First-principles data

| Crystal | Space group | Method | Result |
|---|---|---|---|
| K5TcO4F2 | Amm2 | DFT-r2SCAN | E_hull 5 meV per atom; E_coh 4.09 eV/atom; volumetric mass density 2.80 g/cm^3 |
| AuBiS₂ | P1 | r2SCAN+rVV10 | E_hull 99 meV per atom; E_coh 3.34 eV/atom; volumetric mass density 7.53 g/cm^3; energy of formation including the spin-orbit interaction -0.130 eV/atom |